Calculated properties

Na2MnSnS4 in I-4 was studied in PBE0, where its total spin moment equals 0.00 μB per formula unit. Within r²SCAN, LiVFeSi in F-43m is found to have a net moment of 0.00 μB/formula unit.